Computed values

## ThOSe in P4/nmm
r²SCAN+rVV10 results
cell volume V: 114.1 Å³
number of formula units Z: 2

## VNa₃Se₄ in I4̄3m
r²SCAN results
unit cell volume: 394.8 Å³
number of formula units Z: 2

## PdMn₇N₂ in P4/mmm
GGA-PBEsol results
remark: not the ground state; doubtful
volume of the unit cell (Z = 1): 106.2 Å³

## MgBaH₄ in Cmcm
HSE results
unit-cell volume (24 atoms): 322.6 Å³
volume per atom: 13.44 Å³

## Ta₂W in P3̄m1
r²SCAN results
cell volume V (3 atoms): 51.64 Å³
volume per atom: 17.21 Å³

## PbSb2O6-type SrSb2O6 in P-31m
PET-MAD-S 1.6 (machine-learned potential) results
unit cell volume: 131.3 Å³
number of atoms in the cell: 9

## In₂AuPt₂ in Immm
r²SCAN results
unit cell volume (10 atoms): 187.7 Å³
volume per atom: 18.77 Å³

## Fe₄LuSi₂ in Cmmm
r²SCAN results
conventional cell volume: 199.4 Å³
number of formula units Z: 2
volume per atom: 14.24 Å³

## Hf3Cr2N5 in I4/mmm
r²SCAN results
unit-cell volume (Z = 2): 217.8 Å³

## AuY₂S in Cmcm
r²SCAN results
unit cell volume (16 atoms): 364.8 Å³

## hexagonal diamond Sn in P6₃/mmc
GGA-PBE results
conventional cell volume: 146.9 Å³
number of atoms in the cell: 4

## Ag2FeSnSe4 in Pmn21
GGA-PBEsol results
remark: not the ground state
unit cell volume: 405.2 Å³
number of formula units Z: 2

## AlGaCuTi in Pmmm
HSE12s results
unit-cell volume: 58.10 Å³
number of atoms in the cell: 4

## IrPt2Cu in Pmmm
vdW-DF-cx results
volume of the unit cell: 56.50 Å³
number of formula units Z: 1

## Bi₂MgO₅ in Cmcm
PET-MAD-S 1.6 (machine-learned potential) results
unit cell volume (Z = 4): 497.0 Å³
volume per atom: 15.53 Å³

## NaLiB2N2H10 in P-1
r²SCAN results
unit cell volume: 278.7 Å³
number of formula units Z: 2
volume per atom: 8.710 Å³